Computed values

Within HSE06, ordered K0.5Na0.5NbO3 in Pmma (2:2 superlattice) is found to have a formation energy of -2.63 eV per atom.

CoPtNi2 in I4/mmm was studied in optB86b-vdW (remark: doubtful: it includes the strain energy of another functional's geometry), where its formation energy equals -0.05 eV per atom.

NH4MnPO4·H2O in Pmn21 was studied in r²SCAN+U+rVV10, where its formation energy equals -1.46 eV per atom.

Rb2AgLuF6 in Fm-3m was studied in r2SCAN, where its formation energy equals -3.17 eV per atom.

Within r2SCAN, BaMgAu4Zn2 in R-3m is found to have a formation energy of -0.47 eV per atom.

Sn4S5 in I4/m was studied in r²SCAN+rVV10, where its formation energy equals -0.42 eV per atom.

Within r2SCAN, Sc2PdAuGa4 in Amm2 is found to have a formation energy of -0.73 eV per atom.

Cu3PdBr8 in C2/m was studied in r²SCAN+rVV10, where its formation energy equals -0.41 eV per atom.

Within r2SCAN, Ti5VAu2 in P-4m2 is found to have a formation energy of -0.36 eV per atom.

Ba2Ti2O5 in P4/mmm was studied in r2SCAN, where its formation energy equals -3.14 eV per atom.

Within r2SCAN, 4H-Ge is found to have a formation energy of 0.01 eV per atom.

Ga2SnBi2 in I4/mmm was studied in r²SCAN+rVV10, where its formation energy equals 0.18 eV per atom.

HfPtPdCu in I-4m2 was studied in r2SCAN, where its formation energy equals -0.80 eV per atom.

Within LDA, CsKAgSb in P2_1/m (remark: doubtful: it includes the strain energy of another functional's geometry) is found to have a formation energy of -0.39 eV per atom.

ZrFe6Ga6 in Immm was studied in r2SCAN, where its formation energy equals -0.27 eV per atom.

Pb2HfZrO6 in R3 was studied in mBEEF (remark: doubtful: it relaxed to a cell whose proportions differ from the given one's by over 8%), where its formation energy equals -2.74 eV per atom.